DFT results

formula & space group & functional & unit cell volume (40 atoms) [Å³] \\
\hline
La11Au12AlBi16 & P1 & HSEsol & 1072 \\